Calculated properties

Crystal & Symmetry & System & Method & Result \\
\hline
ZrScS$_{2}$ & R3m & - & r2SCAN meta-GGA & mean Bader atomic volume of scandium 10.6 Å3; mean Bader atomic volume of zirconium 15.6 Å3; mean Bader atomic volume of sulfur 22.5 Å3 \\
HgSb$_{2}$S$_{4}$ & C2/m & - & r2SCAN+rVV10 & VBM-referenced center of mass of the occupied S 3p partial DOS -2.59 eV \\
AuPd$_{6}$Hf & P4/mmm & - & r2SCAN meta-GGA & EFG asymmetry parameter η at the Hf site 0.00 \\
C13H9Cu2N3O4 & Pc & - & r2SCAN meta-GGA & r2SCAN gap without SOC 1.62 eV \\
(NH4)4HgBr6 & P4/mnc & - & r2SCAN+rVV10 shifted to the HSE06 gap & refractive index at 589 nm (E ⊥ c) 1.84; c-axis refractive index at 589 nm 1.96 \\
V$_{4}$CaO$_{9}$ & P4/n & - & r2SCAN+U & calculated band gap 2.3 eV \\
CaBi3 & Cmcm & - & r2SCAN+rVV10 & reflectivity at 450 nm 61 %; reflectivity at 550 nm 74 %; reflectivity at 633 nm 77 %; reflectivity at 650 nm 78 % \\
TiCs$_{2}$Se$_{3}$ & Cmcm & - & r2SCAN meta-GGA & magnetization M 0.0 μB per atom \\
Fm-3m LiCl(100) on F-43m BeSe(100) & - & - & r2SCAN+rVV10 with HSE06 band edges & valence band lineup (film measured from the substrate) -3.56 eV; conduction band lineup (film measured from the substrate) 0.993 eV \\
SrCrIn5 & P4/mmm & - & r2SCAN with spin–orbit coupling & orbital moment μ$_{L}$ of Cr for spins parallel to the c axis -0.041 μB; m$_{L}$(Cr) with spins along the a direction -0.034 μB \\
Cr$_{2}$C (dichromium carbide) & Pbcn & - & r2SCAN meta-GGA & single-crystal elastic constant C44 104 GPa; single-crystal elastic constant C55 140 GPa; single-crystal elastic constant C66 92.8 GPa \\
Zr3Nb & Cmcm & - & r2SCAN meta-GGA & g(E$_{F}$) 1.09 per eV per atom \\
AuZrB & Cmcm & - & r2SCAN meta-GGA & calculated E$_{g}$^SOC 0.00 eV \\
GaAg$_{5}$La$_{6}$ & Immm & - & r2SCAN meta-GGA & number of electrons in occupied 5d states per La atom 2.2; mean energy of the filled lanthanum 5d states measured from the Fermi level -1.79 eV; number of electrons in occupied 4f states per La atom 0.1; mean energy of the filled lanthanum 4f states measured from the Fermi level -1.40 eV; number of electrons in occupied 4d states per Ag atom 9.7; mean energy of the filled silver 4d states measured from the Fermi level -5.08 eV \\
La$_{3}$SeS$_{2}$ & P$\bar{3}$m1 & on the lattice of Y3SeS2 & DFT (PBEsol) & electron-phonon resistivity at 300 K 12 uOhm cm \\
MoMgBa$_{2}$O$_{6}$ & Fm$\bar{3}$m & - & r2SCAN shifted to the HSE06 gap & refractive index extrapolated to infinite wavelength 2.20; high-frequency dielectric constant 4.82; real refractive index (589 nm) 2.29; V-number 17; optical absorption edge at 1 μm⁻¹ (direct transitions only) 3.78 eV; calculated energy difference ΔE (absorption onset minus band gap) 0.32 eV \\